r²SCAN run on Sr3AlHO4 (space group I4/mcm) finished: volume of the unit cell (Z = 4) = 507.2 Å³
r²SCAN+U run on CaCuF4 (space group I4/mcm) finished: unit cell volume (24 atoms) = 298.6 Å³, volume per atom = 12.44 Å³
r²SCAN run on ZrIr2Si2 (space group P4/nmm) finished: unit-cell volume = 157.2 Å³, number of atoms in the cell = 10
r²SCAN+rVV10 run on antimony thiophosphate (space group P2_1) finished: cell volume V (12 atoms) = 295.8 Å³, volume per atom = 24.65 Å³
vdW-DF2 run on NaIrSSe (space group R3m) finished: unit cell volume (hexagonal axes, 12 atoms) = 303.2 Å³
r²SCAN run on RbLiHgTe (space group F-43m) finished: cell volume V (16 atoms) = 516.9 Å³
r²SCAN+D3(BJ)-ATM run on In4C3 (space group R-3m) finished: volume of the conventional unit cell (hexagonal axes, 21 atoms) = 352.9 Å³
TM run on ordered Ga0.25Al0.75N (space group R-3m) finished: unit-cell volume (hexagonal axes) = 204.9 Å³, number of atoms in the cell = 24, volume per atom = 8.538 Å³
GGA-PBEsol run on La3Y4Th4 (space group I4/mmm) finished: volume of the conventional unit cell = 692.3 Å³, number of formula units Z = 2
PET-MAD-S 1.6 (machine-learned potential) run on ScGaAlN3 (space group P3m1) finished: cell volume = 57.75 Å³, number of atoms in the cell = 6
r²SCAN run on Hg3ZnAs2Br2 (space group Pc) finished: unit-cell volume (16 atoms) = 524.6 Å³
GGA-PBE run on perovskite potassium magnesium fluoride finished: volume of the unit cell = 66.49 Å³, number of formula units Z = 1
HSEsol+SOC run on TiRh2Al (space group I4/mmm) finished: volume of the unit cell (8 atoms) = 108.8 Å³
r²SCAN run on CaMg3 (space group Fm-3m) finished: volume of the conventional unit cell = 414.1 Å³, number of atoms in the cell = 16
DFT-LDA run on TaCu (space group Cmcm) finished: volume of the unit cell (8 atoms) = 112.8 Å³
r²SCAN+U run on CaTiTa(PO4)3 (space group R3c) finished: unit-cell volume (hexagonal axes) = 1449 Å³, number of atoms in the cell = 108
GGA-PBEsol run on PbMgSe2 (space group Cm) finished: unit cell volume = 780.0 Å³, number of atoms in the cell = 32
GGA-PBEsol run on Li3MgPd4Zn4 (space group Cm) finished: volume of the unit cell = 331.4 Å³, number of atoms in the cell = 24, volume per atom = 13.81 Å³
GGA-PBEsol run on InYSe2 (space group Cmme) finished: unit-cell volume (16 atoms) = 385.2 Å³
DFT-LDA run on ZrTaAg8 (space group Cmmm) finished: unit cell volume (Z = 2) = 330.6 Å³, volume per atom = 16.53 Å³
r²SCAN run on FrRuCl2F4 (space group P-1) (remark: not the ground state) finished: cell volume = 180.4 Å³, number of formula units Z = 1
TM run on IrRu (space group C2/m) finished: unit cell volume = 110.4 Å³, number of formula units Z = 4
r²SCAN+D3(BJ) run on ruthenium tetroxide (space group C2/c) finished: conventional cell volume = 291.0 Å³, number of formula units Z = 4
r²SCAN run on BeIn2SiN4 (space group I-42m) finished: unit cell volume (Z = 2) = 187.0 Å³
PBE+U run on Cu2Ag2SO (space group Cmm2) finished: unit-cell volume (12 atoms) = 229.2 Å³
r²SCAN run on MnCo2Pt (space group P-6m2) finished: conventional cell volume = 52.12 Å³, number of atoms in the cell = 4, volume per atom = 13.03 Å³
GGA-PBEsol run on B2 HfRh finished: unit-cell volume = 33.78 Å³, number of atoms in the cell = 2
r²SCAN+D3(BJ) run on WSTe (space group Pm) finished: cell volume V (Z = 4) = 267.1 Å³
r²SCAN run on Ba5Mg (space group Cmmm) finished: unit-cell volume (Z = 2) = 667.4 Å³
BEEF-vdW run on L12 Ag3In finished: cell volume V = 79.20 Å³, number of atoms in the cell = 4, volume per atom = 19.80 Å³
r²SCAN run on Li3CoFeS4 (space group Cm) finished: volume of the unit cell = 327.8 Å³, number of atoms in the cell = 18, volume per atom = 18.21 Å³
r²SCAN run on FeCo4Pd (space group P3m1) finished: unit cell volume (6 atoms) = 71.10 Å³, volume per atom = 11.85 Å³